orthorhombic In4Mg2Ti (Cmmm) | GGA-PBEsol | total magnetic moment 0.00 μB/formula unit
orthorhombic CaIr5Si3 (Pnma) | r²SCAN | total spin moment 0.00 μB/formula unit
trigonal CaF6VZn (P312) | LDA+U (remark: another spin order may be lower) | total magnetic moment 3.00 μB/formula unit
cubic CaCu6O8 (Fm-3m) | r²SCAN+U | total spin moment per formula unit 4.00 μB
tetragonal Be2ClP (I-42d) | r²SCAN | net moment 0.00 μB per formula unit
orthorhombic Au5Mo (Amm2) | WC (remark: another spin order may be lower) | net moment per formula unit 0.87 μB
CuPbF6 (P3) | LDA | magnetic moment 0.00 μB per formula unit
monoclinic Ba4Hg5I2O8 (C2/m) | r²SCAN | magnetic moment per formula unit 0.00 μB
rhombohedral Ba2Br6Hg (R-3) | r²SCAN | magnetic moment 0.00 μB/formula unit
orthorhombic CoMnNi2 (Pmm2) | LAK (remark: another spin order may be lower) | total magnetic moment per formula unit 6.70 μB
orthorhombic Mg2SnO4 (magnesium orthostannate) (Pnma) | HSE06 | total magnetic moment 0.00 μB per formula unit
tetragonal PbSe2Sr (I4_1/amd) | r²SCAN+rVV10 | magnetic moment 0.00 μB/formula unit
Sr2Ca3In2N3 (Cmmm) | r²SCAN+rVV10 (remark: the magnetic order is undecided) | total spin moment per formula unit 0.00 μB
Ag3AlO4 (P-43n) | r²SCAN | total magnetic moment 1.99 μB/formula unit
TiNbCoRu (Imma) | GGA-PBE (remark: another spin order may be lower) | net magnetic moment 1.54 μB/formula unit
3R-Ta2CS2 (R-3m) | r²SCAN+rVV10 | total magnetic moment 0.00 μB/formula unit
tetragonal HgNb4 (I4/mmm) | optB86b-vdW | total magnetic moment 0.00 μB per formula unit
orthorhombic CsHgSe3Y (Cmcm) | r²SCAN+rVV10 | magnetic moment per formula unit 0.00 μB
CaCoC (P21/c) | r²SCAN | total magnetic moment 0.00 μB per formula unit
trigonal LaO12RbSi2Te2 (P312) | r²SCAN+rVV10 | total spin moment 0.00 μB per formula unit
trigonal GeNi8Rh4Sb8Te7 (P3m1) | r²SCAN | magnetic moment per formula unit 0.00 μB
tetragonal AuO2Ru (P-42_1m) | r²SCAN | magnetic moment 0.00 μB per formula unit
triclinic CoCuIn2Se5 (P1) | r²SCAN+rVV10 (remark: the magnetic order is undecided) | magnetic moment per formula unit 0.1 μB
ZnNi2S4 (Fd-3m) | r²SCAN | total spin moment 2.00 μB per formula unit